DFT results

* intermetallic Sr3IrGa [Pmmn]: DFT (r2SCAN) DOS(E_F) 0.61 per eV per atom